Formula	Space group	Theory	Result
disodium trisulfide (Na2S3)	No. 15	r2SCAN shifted to the HSE06 gap	long-wavelength refractive index 2.09; electronic contribution to the dielectric constant 4.36; optical constant n at 589 nm 2.19; static electronic birefringence 0.572; birefringence at 589 nm 0.669; direct absorption onset at α = 1 μm⁻¹ 3.05 eV
CsTlBeBr4	P21/m	r2SCAN shifted to the HSE06 gap + SOC	long-wavelength refractive index 1.91; electronic contribution to the dielectric constant 3.64; optical constant n at 589 nm 1.96; static electronic birefringence 0.052; birefringence at 589 nm 0.064; Abbe no. 23
niobium oxide trifluoride (NbOF3)	No. 113	r2SCAN+rVV10 shifted to the HSE06 gap	long-wavelength refractive index 1.80; electronic contribution to the dielectric constant 3.25; optical constant n at 589 nm 1.84; static electronic birefringence 0.344; birefringence at 589 nm 0.385; Abbe no. 32
C4H10Cl2S2Zn	No. 14	r2SCAN+rVV10 shifted to the HSE06 gap	long-wavelength refractive index 1.72; electronic contribution to the dielectric constant 2.96; optical constant n at 589 nm 1.74; static electronic birefringence 0.064; birefringence at 589 nm 0.067; Abbe no. 44
Cs2RbTiF6	P-1	r2SCAN+U shifted to the HSE06 gap	long-wavelength refractive index 1.50; electronic contribution to the dielectric constant 2.25; optical constant n at 589 nm 1.51; static electronic birefringence 0.009; birefringence at 589 nm 0.010; Abbe no. 79
KCmGeS4	No. 4	r2SCAN+rVV10 shifted to the HSE06 gap	long-wavelength refractive index 2.24; electronic contribution to the dielectric constant 5.02; optical constant n at 589 nm 2.34; static electronic birefringence 0.106; birefringence at 589 nm 0.131; Abbe no. 17
Si2O3Cl2	R-3	r2SCAN+rVV10 shifted to the HSE06 gap	long-wavelength refractive index 1.55; electronic contribution to the dielectric constant 2.39; optical constant n at 589 nm 1.56; static electronic birefringence 0.001; birefringence at 589 nm 0.001; Abbe no. 69
O5Pb3Te	No. 36	r2SCAN+rVV10 shifted to the HSE06 gap	long-wavelength refractive index 2.26; electronic contribution to the dielectric constant 5.12; optical constant n at 589 nm 2.37; static electronic birefringence 0.053; birefringence at 589 nm 0.061; Abbe no. 15
F5GeRb	No. 123	r2SCAN shifted to the HSE06 gap	long-wavelength refractive index 1.38; electronic contribution to the dielectric constant 1.92; optical constant n at 589 nm 1.39; static electronic birefringence 0.001; birefringence at 589 nm 0.001; Abbe no. 100
As4Fe	No. 12	r2SCAN shifted to the HSE06 gap	long-wavelength refractive index 4.25; electronic contribution to the dielectric constant 18.0; optical constant n at 589 nm 4.85; static electronic birefringence 0.177; birefringence at 589 nm 0.476; direct absorption onset at α = 1 μm⁻¹ 1.14 eV
Ba2F10Mg3	No. 12	r2SCAN shifted to the HSE06 gap	long-wavelength refractive index 1.48; electronic contribution to the dielectric constant 2.19; optical constant n at 589 nm 1.49; static electronic birefringence 0.007; birefringence at 589 nm 0.008; Abbe no. 110
CaMoN4Sr2	No. 31	r2SCAN shifted to the HSE06 gap	long-wavelength refractive index 2.28; electronic contribution to the dielectric constant 5.18; optical constant n at 589 nm 2.40; static electronic birefringence 0.041; birefringence at 589 nm 0.053; Abbe no. 14
BiO3Sr	No. 15	r2SCAN shifted to the HSE06 gap	long-wavelength refractive index 2.48; electronic contribution to the dielectric constant 6.16; optical constant n at 589 nm 4.33; static electronic birefringence 0.089; birefringence at 589 nm 0.557; direct absorption onset at α = 1 μm⁻¹ 1.95 eV
Ce3Na4PuS8	No. 166	r2SCAN shifted to the HSE06 gap	long-wavelength refractive index 2.07; electronic contribution to the dielectric constant 4.29; optical constant n at 589 nm 2.14; static electronic birefringence 0.146; birefringence at 589 nm 0.179; Abbe no. 18
MnO6Sr2Ti	No. 123	r2SCAN+U shifted to the HSE06 gap	long-wavelength refractive index 2.36; electronic contribution to the dielectric constant 5.55; optical constant n at 589 nm 2.51; static electronic birefringence 0.042; birefringence at 589 nm 0.090; direct absorption onset at α = 1 μm⁻¹ 2.83 eV
cesium tetrabromogallate (CsGaBr4)	No. 62	r2SCAN+rVV10 shifted to the HSE06 gap	long-wavelength refractive index 1.75; electronic contribution to the dielectric constant 3.08; optical constant n at 589 nm 1.79; static electronic birefringence 0.015; birefringence at 589 nm 0.016; Abbe no. 32
Ca6Co3O12Rh	No. 2	r2SCAN+U shifted to the HSE06 gap	long-wavelength refractive index 2.86; electronic contribution to the dielectric constant 8.18; optical constant n at 589 nm 1.76; static electronic birefringence 0.984; birefringence at 589 nm 1.396; direct absorption onset at α = 1 μm⁻¹ 0.89 eV
O6PuRbU	No. 12	r2SCAN shifted to the HSE06 gap	long-wavelength refractive index 2.06; electronic contribution to the dielectric constant 4.23; optical constant n at 589 nm 2.17; static electronic birefringence 0.153; birefringence at 589 nm 0.233; direct absorption onset at α = 1 μm⁻¹ 2.70 eV
As2BiO8Tl3	No. 164	r2SCAN shifted to the HSE06 gap + SOC	long-wavelength refractive index 2.15; electronic contribution to the dielectric constant 4.61; optical constant n at 589 nm 2.24; static electronic birefringence 0.056; birefringence at 589 nm 0.072; Abbe no. 16
ordered Cs0.5Na0.5TlBr4	No. 82	r2SCAN+rVV10 shifted to the HSE06 gap	long-wavelength refractive index 1.94; electronic contribution to the dielectric constant 3.76; optical constant n at 589 nm 2.06; static electronic birefringence 0.035; birefringence at 589 nm 0.047; direct absorption onset at α = 1 μm⁻¹ 2.66 eV
H2O10U3	No. 2	r2SCAN shifted to the HSE06 gap	long-wavelength refractive index 1.96; electronic contribution to the dielectric constant 3.83; optical constant n at 589 nm 2.01; static electronic birefringence 0.086; birefringence at 589 nm 0.089; Abbe no. 25
Cl2O2Sr3	No. 12	r2SCAN+rVV10 shifted to the HSE06 gap	long-wavelength refractive index 1.71; electronic contribution to the dielectric constant 2.93; optical constant n at 589 nm 1.74; static electronic birefringence 0.031; birefringence at 589 nm 0.034; Abbe no. 38
La3Al2TiO9	C2/m	r2SCAN+U shifted to the HSE06 gap	long-wavelength refractive index 2.19; electronic contribution to the dielectric constant 4.81; optical constant n at 589 nm 2.36; static electronic birefringence 0.054; birefringence at 589 nm 0.244; direct absorption onset at α = 1 μm⁻¹ 1.78 eV
calcium borohydride diammoniate (Ca(NH3)2(BH4)2)	No. 60	r2SCAN+rVV10 shifted to the HSE06 gap	long-wavelength refractive index 1.59; electronic contribution to the dielectric constant 2.52; optical constant n at 589 nm 1.60; static electronic birefringence 0.014; birefringence at 589 nm 0.015; Abbe no. 52
C8H20Cl4N2Pb	No. 14	r2SCAN+rVV10 shifted to the HSE06 gap	long-wavelength refractive index 1.74; electronic contribution to the dielectric constant 3.01; optical constant n at 589 nm 1.77; static electronic birefringence 0.025; birefringence at 589 nm 0.033; Abbe no. 27
CaCu2F12	P-4m2	r2SCAN+rVV10 shifted to the HSE06 gap	long-wavelength refractive index 2.17; electronic contribution to the dielectric constant 4.70; optical constant n at 589 nm 2.56; static electronic birefringence 0.066; birefringence at 589 nm 0.174; direct absorption onset at α = 1 μm⁻¹ 2.37 eV
BaAu2GeSe4	I222	r2SCAN+rVV10 shifted to the HSE06 gap	long-wavelength refractive index 2.75; electronic contribution to the dielectric constant 7.57; optical constant n at 589 nm 3.15; static electronic birefringence 0.229; birefringence at 589 nm 0.369; direct absorption onset at α = 1 μm⁻¹ 2.16 eV
As2BaSe4	No. 9	r2SCAN+rVV10 shifted to the HSE06 gap	long-wavelength refractive index 2.94; electronic contribution to the dielectric constant 8.65; optical constant n at 589 nm 3.75; static electronic birefringence 0.122; birefringence at 589 nm 0.531; direct absorption onset at α = 1 μm⁻¹ 2.07 eV
BaF6NiPb	No. 143	r2SCAN+U shifted to the HSE06 gap	long-wavelength refractive index 1.69; electronic contribution to the dielectric constant 2.86; optical constant n at 589 nm 1.71; static electronic birefringence 0.023; birefringence at 589 nm 0.025; Abbe no. 52
K(O2)4	P1	r2SCAN+rVV10 shifted to the HSE06 gap	long-wavelength refractive index 2.36; electronic contribution to the dielectric constant 5.55; static electronic birefringence 0.876; birefringence at 589 nm 1.036; direct absorption onset at α = 1 μm⁻¹ 0.80 eV
O6SbSr2Y	No. 14	r2SCAN shifted to the HSE06 gap	long-wavelength refractive index 1.87; electronic contribution to the dielectric constant 3.49; optical constant n at 589 nm 1.89; static electronic birefringence 0.010; birefringence at 589 nm 0.010; Abbe no. 48
AlCr	No. 227	r2SCAN shifted to the HSE06 gap	long-wavelength refractive index 4.53; electronic contribution to the dielectric constant 20.5; optical constant n at 589 nm 4.76; direct absorption onset at α = 1 μm⁻¹ 1.64 eV; computed optical absorption onset relative to Eg 1.46 eV; direct absorption onset at α = 10 μm⁻¹ 1.79 eV